| Formula | Symmetry | Functional | Remark | Result |
|---|---|---|---|---|
| PbRbSb | No. 44 | r2SCAN+rVV10 | - | unit cell volume 450.2 Å³; number of atoms in the cell 12 |
| LiTaO3 (lithium tantalate) | No. 63 | MACE-MPA-0 (machine-learned potential) | - | unit cell volume 295.6 Å³; number of atoms in the cell 20 |
| Zr4C2SO | R-3m | PBEsol | - | unit cell volume (hexagonal axes) 328.6 Å³; number of formula units Z 3 |
| alpha-beryllium chloride | - | PBEsol+D3(BJ) | doubtful: it relaxed to a cell whose proportions differ from the given one's by over 8% | unit cell volume (12 atoms) 235.6 Å³; volume per atom 19.63 Å³ |
| Hf2WAg | P4/mmm | PET-MAD-S 1.6 (machine-learned potential) | - | unit cell volume (4 atoms) 76.09 Å³; volume per atom 19.02 Å³ |
| CuGa3Sb2Te2 | P-4m2 | SOGGA | - | unit cell volume 219.0 Å³; number of formula units Z 1; volume per atom 27.38 Å³ |
| AcPbPt | No. 187 | r2SCAN+rVV10 | - | unit cell volume (3 atoms) 82.23 Å³; volume per atom 27.41 Å³ |
| SnSi3O8 | Immm | SevenNet-l3i5 (machine-learned potential) | - | unit cell volume 218.2 Å³; number of atoms in the cell 24 |